First-principles data

At the r2SCAN+rVV10 shifted to the HSE06 gap level, TlAuBr<sub>6</sub> (P-1, no. 2) shows a refractive index at 589 nm (at 52° from a) of 2.07, a refractive index at 589 nm (at 37° from b) of 3.01 and a refractive index at 589 nm (at 36° from c) of 3.55.
According to r2SCAN shifted to the HSE06 gap, CaCu2SnS4 (I-42m) has a refractive index at 589 nm (across c) of 2.89 and a refractive index at 589 nm (along c) of 2.91.